{"compound": "Hg2 I1 Na1 O2", "space_group": "P6222, No. 180", "method": "r²SCAN", "single-axis r.m.s. amplitude of vibration of Hg at 0 K [pm]": 3.9, "single-axis r.m.s. amplitude of vibration of Hg at 300 K [pm]": 13.2}